Simulation summary

Task: estimate the r²SCAN result for Pd2ZnAl3 (P4/mmm).
Answer: plasma frequency 5.68 eV, r.m.s. Fermi speed 9.91 ×10⁵ m/s, product of electrical resistivity ρ and carrier mean free path λ 15.9 ×10⁻¹⁶ Ω m², ωp,min 3.95 eV, maximum plasma frequency 6.37 eV and resistivity scaling figure of merit ρλ for the best axis 13.1 ×10⁻¹⁶ Ω m²

Task: estimate the r²SCAN result for Zr3Ni2PdZn3 (P-62m).
Answer: plasma frequency 3.66 eV, r.m.s. Fermi speed 3.57 ×10⁵ m/s, product of electrical resistivity ρ and carrier mean free path λ 13.8 ×10⁻¹⁶ Ω m², ωp,min 3.02 eV, maximum plasma frequency 4.67 eV and resistivity scaling figure of merit ρλ for the best axis 8.90 ×10⁻¹⁶ Ω m²

Q: What does r²SCAN give for Y2PtZn2 (C2/m)?
A: The plasma frequency is 3.62 eV, the r.m.s. Fermi speed is 3.82 ×10⁵ m/s, the product of electrical resistivity ρ and carrier mean free path λ is 15.8 ×10⁻¹⁶ Ω m², the ωp,min is 2.63 eV, the maximum plasma frequency is 4.67 eV and the resistivity scaling figure of merit ρλ for the best axis is 10.4 ×10⁻¹⁶ Ω m².

Q: What does r²SCAN give for Ag3GaAl4 (Pmn21)?
A: The plasma frequency is 5.15 eV, the r.m.s. Fermi speed is 7.26 ×10⁵ m/s, the product of electrical resistivity ρ and carrier mean free path λ is 14.3 ×10⁻¹⁶ Ω m², the ωp,min is 4.75 eV, the maximum plasma frequency is 5.67 eV and the resistivity scaling figure of merit ρλ for the best axis is 12.4 ×10⁻¹⁶ Ω m².

Task: estimate the r²SCAN result for Ca2ZnGa (Fm-3m).
Answer: plasma frequency 5.54 eV, r.m.s. Fermi speed 8.04 ×10⁵ m/s and product of electrical resistivity ρ and carrier mean free path λ 13.3 ×10⁻¹⁶ Ω m²

Q: What does r²SCAN give for LaRh2GeSb (P4/nmm)?
A: The plasma frequency is 3.62 eV, the r.m.s. Fermi speed is 4.36 ×10⁵ m/s, the product of electrical resistivity ρ and carrier mean free path λ is 17.6 ×10⁻¹⁶ Ω m², the ωp,min is 1.92 eV, the maximum plasma frequency is 4.22 eV and the resistivity scaling figure of merit ρλ for the best axis is 13.1 ×10⁻¹⁶ Ω m².

Task: estimate the r²SCAN result for Pd3S4 (Fd-3m).
Answer: plasma frequency 1.89 eV, r.m.s. Fermi speed 2.99 ×10⁵ m/s and product of electrical resistivity ρ and carrier mean free path λ 43.7 ×10⁻¹⁶ Ω m²

Task: estimate the r2SCAN+rVV10 result for Y6Ge3TeSe2 (C2/m).
Answer: plasma frequency 1.91 eV, r.m.s. Fermi speed 5.45 ×10⁵ m/s, product of electrical resistivity ρ and carrier mean free path λ 76.4 ×10⁻¹⁶ Ω m², ωp,min 1.74 eV, maximum plasma frequency 2.02 eV and resistivity scaling figure of merit ρλ for the best axis 69.0 ×10⁻¹⁶ Ω m²

Q: What does r²SCAN give for Mg3CuGa2 (Pnma)?
A: The plasma frequency is 4.46 eV, the r.m.s. Fermi speed is 7.10 ×10⁵ m/s, the product of electrical resistivity ρ and carrier mean free path λ is 19.0 ×10⁻¹⁶ Ω m², the ωp,min is 3.30 eV, the maximum plasma frequency is 5.73 eV and the resistivity scaling figure of merit ρλ for the best axis is 12.2 ×10⁻¹⁶ Ω m².

Task: estimate the r²SCAN result for CaMg2Pd2Sn2 (R-3m).
Answer: plasma frequency 4.65 eV, r.m.s. Fermi speed 6.20 ×10⁵ m/s, product of electrical resistivity ρ and carrier mean free path λ 15.3 ×10⁻¹⁶ Ω m², ωp,min 2.58 eV, maximum plasma frequency 5.40 eV and resistivity scaling figure of merit ρλ for the best axis 11.6 ×10⁻¹⁶ Ω m²

Task: estimate the r²SCAN result for W2Si (Fddd).
Answer: plasma frequency 3.32 eV, r.m.s. Fermi speed 3.95 ×10⁵ m/s, product of electrical resistivity ρ and carrier mean free path λ 18.8 ×10⁻¹⁶ Ω m², ωp,min 2.72 eV, maximum plasma frequency 3.95 eV and resistivity scaling figure of merit ρλ for the best axis 14.1 ×10⁻¹⁶ Ω m²

Q: What does r²SCAN give for Y3RhIr2InSn2 (Amm2)?
A: The plasma frequency is 3.41 eV, the r.m.s. Fermi speed is 3.47 ×10⁵ m/s, the product of electrical resistivity ρ and carrier mean free path λ is 17.0 ×10⁻¹⁶ Ω m², the ωp,min is 2.87 eV, the maximum plasma frequency is 4.21 eV and the resistivity scaling figure of merit ρλ for the best axis is 12.3 ×10⁻¹⁶ Ω m².